Simulation summary

According to r2SCAN with spin–orbit coupling, electrons in SrCuSeF in P4/nmm has a Seebeck coefficient at 600 K (doping 1e+18 per cm³) of -428 μV/K, a Seebeck coefficient at 600 K (doping 1e+19 per cm³) of -236 μV/K and a Seebeck coefficient at 600 K (doping 1e+20 per cm³) of -85 μV/K.
At the DFT-r2SCAN level, trigonal Ba$_3$PuRe$_2$N$_8$ in P$\bar{3}$m1 shows a magnetic moment of 0.0 μB/atom.
According to EV93, tetragonal SiS$_2$ (-4.5% uniaxial strain along [001], other dimensions held) has a computed smallest direct gap of 3.552 eV.
At the DFT-r2SCAN level, TaFeB2 in Pnma shows a magnetic moment of 0.0 μB/atom.
According to TM, orthorhombic WMoRu$_3$Ir$_3$ in Amm2 has a density of states within about 0.2 eV of the Fermi level of 0.520 states/eV per atom.
At the DFT-r2SCAN level, tetragonal Ta$_2$MoCr in P4/mmm shows an interband ε2 (3 eV) of 23 and an interband ε2 (5 eV) of 16.
According to DFT-r2SCAN, Tl2Pt(IO3)6 in R-3 has an energy above hull of 0.0 meV/atom, a cohesive energy of 2.96 eV/atom, a density of 6.35 g/cm³ and a formation energy with spin-orbit coupling of -0.399 eV/atom.
According to the study of a defect (r2SCAN, against HSE06's band edges), a $\mathrm{O_{Ti}}$ center in tetragonal Pb$_4$Zr$_3$TiO$_{12}$ in I4mm has a defect's formation energy in mid-gap, under the growth that favours it of 3.27 eV.